When Ca2La2Li12Te3 in P4/nmm, tetragonal is calculated with r2SCAN meta-GGA, the photon-energy span of the optically clear window above the lowest-lying plasmon mode is 0.21 eV, the photon-energy span of the hyperbolic band is 0.00 eV, the C*ab is 42, the lightness index L* is 87, the CIELAB red–green component is -9 and the b* component in CIE L*a*b* color space is 41. When As27S18Si6Te49 glass is calculated with r²SCAN+rVV10 (remark: a learned potential made the glass), the gravimetric density is 4.761 g/cm³, the elastic modulus is 19.146 GPa, the average atomic coordination is 2.460, the average bond length is 2.546 Å and the per-atom formation energy is -0.031 eV per atom. We ran r2SCAN meta-GGA on MgNbO6Sr2 in Fm-3m, cubic and found that its mean O spin magnetic moment including the spin polarization it induces is 0.17 μ_B. When AgAlGa3 in Pmma, orthorhombic is calculated with r2SCAN meta-GGA, the bare intraband plasma frequency ħω_p is 6.42 eV, the lowest principal unscreened plasma frequency is 5.51 eV, the lowest plasmon energy ħω_pl is 13.35 eV, the LSPR quality factor −ε′/ε″ (λ = 633 nm) is 0.93, the solar absorptivity of the opaque material is 20 % and the daylight transmission at 10 nm thickness is 11 %. We ran r²SCAN + spin-orbit coupling on electrons in C4H7ClN2Na2O4S in Imma and found that its Seebeck coefficient S at T = 600 K and doping concentration 1e+18 cm⁻³ is -685 μV/K, its Seebeck coefficient S at T = 600 K and doping concentration 1e+19 cm⁻³ is -487 μV/K, its Seebeck coefficient S at T = 600 K and doping concentration 1e+20 cm⁻³ is -289 μV/K and its Seebeck coefficient S at T = 600 K and doping concentration 1e+21 cm⁻³ is -95 μV/K. We ran r2SCAN meta-GGA on Ba2Ag5GaAl4 in Amm2 and found that its barium 5p occupation number per atom is 6.0, its centroid of the occupied Ba 5p PDOS (EF = 0) is -13.97 eV, its silver 4d occupation number per atom is 9.8, its centroid of the occupied Ag 4d PDOS (EF = 0) is -5.40 eV, its gallium 4s occupation number per atom is 1.2 and its centroid of the occupied Ga 4s PDOS (EF = 0) is -6.44 eV. We ran r²SCAN and HSE06 on CuGdO3 in R-3c, rhombohedral and found that its wavenumber of the highest-lying longitudinal polar phonon is 664 cm^-1. When AgCaO4V in Pnma, orthorhombic is calculated with r2SCAN meta-GGA, the zz component of the Ag electric-field-gradient tensor in its principal axis system is -10.5 ×10²¹ V/m², the EFG asymmetry (Ag) is 0.41, the zz component of the Ca electric-field-gradient tensor in its principal axis system is -1.38 ×10²¹ V/m², the EFG asymmetry (Ca) is 0.75, the magnitude of the Ca quadrupole coupling constant is 1.36 MHz and the highest nuclear quadrupole resonance frequency of calcium is 0.273 MHz. When Ca3FeRhO6 in R-3c (at 600 K) is calculated with r²SCAN+U, the lattice thermal conductivity along the a axis within a single 100 nm grain is 1.9 W m-1 K-1, the single-grain lattice thermal conductivity κl (b axis, 100 nm grain) is 1.9 W m-1 K-1 and the grain-interior phonon thermal conductivity parallel to c at 100 nm grain size is 3.3 W m-1 K-1. When Al5P4Sb(100) in I-4, tetragonal (film thickness 4.4 Å) is calculated with HSE06 hybrid DFT, the surface electron affinity χ is 4.82 eV. When Se substituting for Br (next to 3 Mo) in WMoAs2Br2 in P3m1 (1 in 8) is calculated with r²SCAN+D3(BJ), the unit cell dimension a is 3.295 Å, the lattice parameter c is 12.96 Å, the average distance from the dopant site to its 3 nearest neighbors is 2.507 Å and the relative change in mean atomic volume is -0.619 %. We ran r2SCAN meta-GGA on Cs2CuAuCl2Br4 in I4/mmm (-3% uniaxial strain along [100]) and found that its strain energy Es is 2.087 meV atom⁻¹ and its uniaxial stress σ (positive in tension) is -0.712 GPa. We ran r2SCAN meta-GGA on Ni4Sn3Y2 in Cmce, orthorhombic and found that its Drude plasma frequency is 2.95 eV, its √⟨v_F²⟩ is 3.53 ×10⁵ m/s, its resistivity–mean free path product (ρλ) is 21.5 ×10⁻¹⁶ Ω m², its minimum unscreened plasma frequency is 2.81 eV, its maximum plasma frequency is 3.11 eV and its ρ × λ (best axis) is 20.1 ×10⁻¹⁶ Ω m². When HfMnSi2 in Pbam, orthorhombic is calculated with r2SCAN meta-GGA, the Hf-5d N(EF) per eV per Hf atom is 0.29, the Mn-3d N(EF) per eV per Mn atom is 0.43 and the Si-3p N(EF) per eV per Si atom is 0.068. We ran r²SCAN+rVV10 on TlBrCl4 in C2/c and found that its zz component of the Tl electric-field-gradient tensor in its principal axis system is -5.72 ×10²¹ V/m², its EFG asymmetry (Tl) is 0.18, its zz component of the Br electric-field-gradient tensor in its principal axis system is 129 ×10²¹ V/m², its EFG asymmetry (Br) is 0.01, its magnitude of the Br quadrupole coupling constant is 960 MHz and its highest nuclear quadrupole resonance frequency of bromine is 480 MHz. We ran DFT-LDA on Ba2GaInO5 in Cm, monoclinic (+1% biaxial strain parallel to (001), zero out-of-plane strain) and found that its theoretical bandgap is 1.68 eV. When Ca3CSe in P-3m1 is calculated with r2SCAN meta-GGA, the formation energy per atom is -0.90 eV per atom. We ran r2SCAN meta-GGA on Sn4TaTi in I4/mcm, tetragonal and found that its reflectance (λ = 450 nm) is 49 %, its reflectance (λ = 550 nm) is 48 %, its reflectance (λ = 633 nm) is 51 % and its reflectance (λ = 650 nm) is 51 %. We ran r2SCAN meta-GGA on Al3Ga2InN6 in Cm, monoclinic ((001) biaxial strain, ε = +3%) and found that its unit cell dimension a is 5.716 Å, its b-axis lattice constant is 9.888 Å, its lattice parameter c is 5.076 Å, its volumetric mass density is 4.853 g/cm³, its mean nearest-neighbor separation is 1.940 Å and its minimum distance from In to its nearest neighbors is 2.179 Å. When F6KRh in R-3, rhombohedral ((10-10) biaxial strain, ε = +2%) is calculated with r2SCAN meta-GGA (remark: doubtful: the cells may differ in a second way, such as a distortion that only some of them made, so their differences needn't come from the stated change), the theoretical bandgap is 0.20 eV. We ran r²SCAN+rVV10 on C8H20Cl2N2O3Pt in P-1, triclinic and found that its electron effective mass m* is 3.60 mₑ. When Cl2CuFRb in I4/mcm, tetragonal is calculated with r2SCAN meta-GGA, the cohesive energy (E_coh) is 3.31 eV per atom and the volumetric mass density is 3.66 g/cm³. We ran PET-OMat-S (machine-learned potential) on Mn5Pt in Cmmm, orthorhombic and found that its formation energy per atom is -0.12 eV per atom. We ran r²SCAN+rVV10 on F8In2Sn3 in C2/c, monoclinic and found that its atomic volume is 21.9 A^3/atom. When HgI2O6 in P21/c, monoclinic is calculated with r²SCAN+rVV10, the compression modulus is 49 GPa. We ran r2SCAN meta-GGA on Co12P7Ta2 in P-6, hexagonal and found that its N(EF) including spin-orbit coupling is 0.31 per eV per atom and its SOC-corrected cohesive energy is 5.04 eV per atom. When AsCHfTa in P-3m1, trigonal is calculated with r2SCAN meta-GGA (remark: metallic, and in good metals electrons carry most of the heat), the B/G is 1.48, the longitudinal speed of sound is 5.61 km/s, the transverse speed of sound is 3.34 km/s, the average sound velocity is 3.70 km/s, the Debye temperature is 448 K and the theoretical minimum κL is 1.1 W m-1 K-1. We ran r²SCAN+U on Bi2NiO6Pt in R3, rhombohedral (T = 300 K) and found that its median MFP of heat-carrying phonons is 63 nm, its v_median of heat-carrying phonons is 2.2 km/s and its median lifetime of heat-carrying phonons is 26 ps. We ran r2SCAN meta-GGA on Cu2InSn in P-3m1, trigonal (2/2 SL) and found that its D(E) averaged from about 0.4 eV below to about 0.4 eV above EF is 0.332 states/eV per atom. We ran r²SCAN with HSE06 band edges on ScSi on AlGaAs2(110) (remark: this method failed a lab check: a barrier's change between two contacts on one III–V crystal; this method failed a lab check: a barrier's change between two nitrides or other such compounds on Si or Ge) and found that its Schottky barrier to the conduction band is 0.589 eV and its Schottky barrier to the valence band is 1.15 eV. When Ag3Cl8Ir in C222, orthorhombic is calculated with r²SCAN+rVV10, the nearest-neighbour bond length d(Ir–Cl) is 2.33 Å and the nearest-neighbour bond length d(Ag–Cl) is 2.46 Å. When Te6Zr5 in P-3m1, trigonal (T = 600 K) is calculated with r²SCAN+rVV10, the percentage ratio of third-order to harmonic forces under classical thermal sampling is 23, the percent of heat-carrying phonon scattering due to four-phonon processes is 17 and the percentage of κ_lat carried by phonon coherences is 42.